| crystal | symmetry | functional | remark | result |
|---|---|---|---|---|
| Cs₄CrSe₂S₂ | C2 | r2SCAN | another spin order may be lower | magnetic moment per formula unit 2.00 μB |
| Ba7In10 | R-3m | r2SCAN | - | total magnetic moment per formula unit 0.58 Bohr magnetons |
| lead hafnium titanium oxide Pb₄HfTi₃O₁₂ | I4mm | r2SCAN | - | total spin moment 0.00 μB/formula unit |
| niobium molybdenum selenide NbMoSe₄ | P6̄m2 | r²SCAN+rVV10 | - | total magnetic moment 0.00 μB per formula unit |
| Fe5SiSb2 | I4/mcm | r2SCAN | the magnetic order is undecided | magnetic moment per formula unit 0.00 μB |
| rubidium chromium oxide RbCrO₂ | R3̄m | r2SCAN | - | total spin moment 0.00 μB/formula unit |
| tetragonal Ba-122 | I4/mmm | PBE | - | magnetic moment 0.00 μB per formula unit |
| lithium mercury tin selenide Li₂HgSnSe₄ | I4̄2m | r2SCAN | - | total magnetic moment per formula unit 0.00 μB |
| Sc4B3C | R-3m | r2SCAN | - | net moment per formula unit 0.00 μB |
| Mn₃SiN₄ | P4̄3m | r2SCAN | the magnetic order is undecided | total magnetic moment 3.00 μB/formula unit |
| intermetallic LiSn | I4/mmm | r2SCAN | - | magnetic moment 0.00 μB per formula unit |
| O3-NaScO₂ | R3̄m | HSE06 | - | net magnetic moment 0.00 μB per formula unit |
| intermetallic Ni₃Cd | P6₃/mmc | HSE06 | doubtful: the cell isn't fully relaxed; another spin order may be lower | M_tot 2.10 μB per formula unit |
| Au2Ga2TeS3 | C2 | r2SCAN | - | magnetic moment 0.00 μB per formula unit |
| calcite-type strontium carbonate | R3̄c | HSE06 | - | total spin moment 0.00 μB/formula unit |
| monoclinic bismuth(III) oxide | - | HSEsol | - | total spin moment 0.00 μB/formula unit |
| L21 Ni₂TiGa | - | r2SCAN | - | magnetic moment 0.00 μB per formula unit |
| intermetallic Lu₆Co₂In | Immm | PBE | - | total spin moment per formula unit 0.00 μB |
| Th₃AsN₃ | R3̄ | r2SCAN | - | total spin moment per formula unit 0.00 μB |
| intermetallic Pa₃Sn₄ | I4̄3d | PBEsol | - | net moment 0.00 μB/formula unit |
| palladium hydride Pd₂H₃ | R3̄c | r2SCAN | - | magnetic moment per formula unit 0.00 μB |
| Cd₃I₄Cl₂ | Pmmn | r²SCAN+rVV10 | - | net moment per formula unit 0.00 μB |
| copper magnesium tin telluride Cu₂MgSnTe₄ | I4̄ | r²SCAN+rVV10 | - | magnetic moment per formula unit 0.00 μB |
| C15 LuRh₂ | - | PBE | - | net magnetic moment 0.00 μB/formula unit |
| Tb2PtCu | Pmc21 | r2SCAN | 4f moments left out | total spin moment 0.00 μB/formula unit |
| yttrium rhodium germanide Y₄Rh₇Ge₆ | I4/mmm | r2SCAN | - | total magnetic moment 0.00 μB/formula unit |
| magnesium copper oxide MgCuO₂ | Ama2 | r2SCAN | another spin order may be lower | net moment 1.00 μB/formula unit |
| Ti₃Mn₃BP₂ | P6̄2m | r2SCAN | - | total spin moment 0.00 μB/formula unit |
| Fe₂BrF₅ | P4/nbm | r²SCAN+U+rVV10 | - | net moment 0.00 μB/formula unit |
| barium titanium ruthenium oxide Ba₂TiRuO₆ | P4/mmm | PBE | doubtful; another spin order may be lower | net magnetic moment 0.71 μB/formula unit |
| dysprosium iron nitride Dy₂FeN₃ | Immm | r²SCAN+U | 4f moments left out | magnetic moment 0.00 μB/formula unit |
| WReSe₃Te | P3m1 | r²SCAN+rVV10 | another spin order may be lower | magnetic moment 0.70 μB/formula unit |